crystal; space group; functional; remark; total spin moment [μB/formula unit]
MnSSe; P2/m; LDA (VWN); another spin order may be lower; 2.62
MgTeO4; P21/c; HSEsol; -; 0.00
ScMn6Fe6; Immm; r2SCAN; -; 0.00
Bi6Zn2Ru8O27; C2; r2SCAN; -; 0.04
PtSi2O6; P21/c; r2SCAN; -; 0.00
KMnF5; P4/m; r2SCAN+U; -; 0.00
uranium dibismuthide (UBi2); P4/nmm; PBEsol; not the ground state; 2.02
CoBe2; P6422; r2SCAN; -; 0.30